Q: What does r2SCAN meta-GGA give for the calcium copper oxide CaCu4O3 (Pmma)?
A: The cell volume V (80 atoms) is 941.6 Å³ and the volume per atom is 11.77 Å³.

Task: estimate the r2SCAN meta-GGA result for the radium neptunium plutonium oxide Ra2NpPuO6 (Fm-3m).
Answer: unit cell volume 706.8 Å³ and number of formula units Z 4

Task: estimate the r²SCAN+rVV10 result for NbCoGa2 (P4/mmm).
Answer: unit-cell volume 55.31 Å³ and number of atoms in the cell 4

Q: What does PET-OMat-S (machine-learned potential) give for AlInGaTe2S2 (Pm)?
A: The unit cell volume is 395.2 Å³ and the number of formula units Z is 2.

Task: estimate the r²SCAN+rVV10 result for the sodium lithium zirconium fluoride NaLiZrF6 (P312).
Answer: volume of the unit cell (Z = 1) 115.9 Å³

Task: estimate the PET-OMat-S+D3(BJ) (machine-learned potential) result for Bi5SbSe6 (P3m1).
Answer: cell volume V (Z = 1) 345.4 Å³

Task: estimate the PET-MAD-S 1.6 (machine-learned potential) result for intermetallic YHf4Ru5 (P4/mmm).
Answer: unit cell volume 175.6 Å³ and number of formula units Z 1

Task: estimate the DFT-LDA result for CaMgSe2 (R-3m).
Answer: volume of the unit cell (hexagonal axes) 263.3 Å³, number of formula units Z 3 and volume per atom 21.94 Å³

Q: What does r2SCAN meta-GGA give for NbPd2 (Fmmm)?
A: The volume of the conventional unit cell (Z = 4) is 190.8 Å³ and the volume per atom is 15.90 Å³.

Task: estimate the HSE06+D3(BJ) result for Ga2Te2S3 (C2/m).
Answer: unit cell volume (14 atoms) 337.6 Å³

Task: estimate the r²SCAN+rVV10 result for the indium tungsten nitride In2WN2 (P63/mmc).
Answer: volume of the unit cell (10 atoms) 151.8 Å³

Q: What does r²SCAN0 give for Ba31YO31N (C2/m)?
A: The cell volume is 2669 Å³, the number of formula units Z is 2 and the volume per atom is 20.85 Å³.